DFT results

CaWO4 (I41/a); DFT (PBE); unit cell volume (24 atoms): 324.2 Å³; volume per atom: 13.51 Å³
V₃Au₂ (I4/mmm); DFT (r2SCAN); unit-cell volume: 151.9 Å³; number of atoms in the cell: 10
Pd₃Ni₇ (C2/m); DFT (PBEsol); volume of the conventional unit cell (20 atoms): 235.1 Å³; volume per atom: 11.76 Å³
rhombohedral BaTiO₃; DFT (r2SCAN); volume of the unit cell (hexagonal axes, 15 atoms): 195.6 Å³; volume per atom: 13.04 Å³
HfTa3Cr4 (P4/mmm); DFT (PBEsol); volume of the unit cell: 117.4 Å³; number of formula units Z: 1
RuCu₂Ti (F-43m); DFT (LDA); unit cell volume (16 atoms): 201.4 Å³
reidite (ZrSiO₄); DFT (r2SCAN); unit-cell volume (24 atoms): 236.7 Å³; volume per atom: 9.864 Å³
V₂O₃(SeO₄)₂ (C2/c); hybrid DFT (HSE06); unit cell volume (60 atoms): 821.4 Å³
Cu2HfO4 (P21); DFT (r2SCAN); unit cell volume: 757.4 Å³; number of formula units Z: 10
Zr₄SbC₂As (P-6m2); HSE03; cell volume V: 136.1 Å³; number of atoms in the cell: 8; volume per atom: 17.01 Å³
Lu₃CuSiSe₇ (P6₃); PET-MAD-S 1.6+D3(BJ) (machine-learned potential); cell volume V: 523.1 Å³; number of formula units Z: 2
MgCdZn₃Te₅ (R3m); r2SCAN+rVV10; cell volume V (hexagonal axes): 912.2 Å³; number of atoms in the cell: 30; volume per atom: 30.41 Å³
Sc₇InSn₄Se₁₆ (R3m); r2SCAN+rVV10; cell volume V (hexagonal axes, Z = 3): 2128 Å³
Ca₅AgAl₂ (I4/mcm); DFT (r2SCAN); cell volume V (32 atoms): 984.0 Å³
Cs₂GeI₆ (Fm-3m); MACE-MPA-0+D3(BJ) (machine-learned potential); unit-cell volume: 1495 Å³; number of formula units Z: 4
AgNiAsCl (R3m); DFT (PBE); volume of the unit cell (hexagonal axes, Z = 3): 224.1 Å³
Rb₂GeClIBr₂ (Immm); optB88-vdW; volume of the conventional unit cell (Z = 2): 530.1 Å³
Zr2InSe4 (P2/m); DFT (PBEsol); volume of the conventional unit cell: 189.0 Å³; number of atoms in the cell: 7
CaBe(CO₃)₂ (C222₁); DFT (r2SCAN); volume of the unit cell: 524.8 Å³; number of formula units Z: 4
K3Pr2AcO6 (C2/m); DFT (r2SCAN); unit-cell volume: 451.7 Å³; number of formula units Z: 2; volume per atom: 18.82 Å³
CdO (Fm-3m); rev-vdW-DF2; unit cell volume (Z = 4): 106.7 Å³
SrHBr (P4/nmm); DFT (LDA); unit cell volume: 119.3 Å³; number of atoms in the cell: 6
Cd6S2SeTe3 (P3m1); DFT (r2SCAN); volume of the unit cell: 369.2 Å³; number of atoms in the cell: 12
AgAlSe₂O₈ (C2/m); DFT (r2SCAN); cell volume V: 310.8 Å³; number of formula units Z: 2; volume per atom: 12.95 Å³